[r2SCAN+SOC] CrCoSi (#62): orbital moments (spins along b, Cr) = -0.002 μB, orbital moments (spins along b, Co) = 0.011 μB, orbital moments (spins along c, Cr) = -0.003 μB, orbital moments (spins along c, Co) = 0.016 μB
[r2SCAN+SOC] CaCrCuAs2 (I-4m2): orbital moments (spins along c, Cu) = 0.003 μB, orbital moments (spins along a, Cu) = 0.002 μB
[r2SCAN+SOC] MnV2S4 (#12): orbital moments (spins along b, V) = -0.018 μB
[r2SCAN+SOC] La2FeZnN (#123): orbital moments (spins along c, Fe) = 0.057 μB